First-principles data

a cubic antiperovskite K3OI(110)/orthorhombic YF3(010) stack was studied in r2SCAN+rVV10 with HSE06 band edges, where its VBM of K3OI relative to YF3 equals 8.06 eV and its CBM of K3OI relative to YF3 equals 0.10 eV.
Within r2SCAN+rVV10 with HSE06 band edges, Fm-3m PbSe(100) on Fm-3m MgO(100) is found to have a VBM of PbSe relative to MgO of 1.88 eV and a CBM of PbSe relative to MgO of -4.50 eV.